Task: estimate the PBEsol result for FeCoPtNi in I-4m2, No. 119 (remark: another spin order may be lower).
Answer: total magnetic moment 5.48 μB per formula unit

Q: What does LDA give for CrMnO2F2 in Cmmm (remark: another spin order may be lower)?
A: The total magnetic moment is 7.00 μB per formula unit.